DFT results

GGA-PBEsol predicts that Ag2 Ba1 F8 Ir1 (P2/m) has a density of states within about 0.4 eV of the Fermi level of 0.477 states/eV per atom, a spin polarisation near the Fermi level of -37.40 % and a largest spin moment on one atom of 0.475 μB.